Computed values

Compound, Symmetry, Theory, Remark, Result
AlCoNiAg, #47, hybrid DFT (HSE06), doubtful: it relaxed to a cell whose proportions differ from the given one's by over 8%, volume of the conventional unit cell 54.23 Å³; number of atoms in the cell 4
AlB2-type BaGa2, #191, DFT (PBE), -, cell volume 88.44 Å³; number of atoms in the cell 3
ordered Hf0.5Ti0.5S2, #141, MACE-MPA-0+D3(BJ) (machine-learned potential), -, volume of the unit cell 523.6 Å³; number of atoms in the cell 24
CoNi2Cu2, #164, DFT (r2SCAN), -, unit cell volume (5 atoms) 54.63 Å³
TiIr, #65, vdW-DF, -, volume of the unit cell 124.4 Å³; number of atoms in the cell 8
PtNi3SiGe, #187, PET-OMat-S (machine-learned potential), -, volume of the unit cell 76.26 Å³; number of formula units Z 1
Hg2BeTe3, P-3m1, PET-OMat-S (machine-learned potential), -, cell volume V (6 atoms) 155.0 Å³; volume per atom 25.83 Å³
SrTiF6, #166, DFT (r2SCAN), -, volume of the unit cell (hexagonal axes) 309.8 Å³; number of atoms in the cell 24
ScIn3GaN5, #160, r²SCAN+rVV10, -, unit cell volume (hexagonal axes) 432.0 Å³; number of atoms in the cell 30; volume per atom 14.40 Å³
NaIr4B4, #86, DFT (PBE), -, cell volume (Z = 2) 228.6 Å³
RuIr3, #221, MACE-MPA-0 (machine-learned potential), -, cell volume 57.08 Å³; number of formula units Z 1
ZrTa3Mn4, #229, DFT (r2SCAN), -, cell volume 232.0 Å³; number of atoms in the cell 16